Simulation summary

compound & space group & method & absolute value of the piezoelectric charge constant d_33 along the c axis [pC/N] \\
\hline
BaFe₂O₄ & Cmc2₁ & r2SCAN+U, for one domain at 0 K & 8.6 \\